Calculated properties

| compound | space group | functional | unit-cell volume (hexagonal axes) [Å³] | number of formula units Z |
|---|---|---|---|---|
| FePd | R$\bar{3}$m, no. 166 | PET-OMat-S (machine-learned potential) | 83.30 | 3 |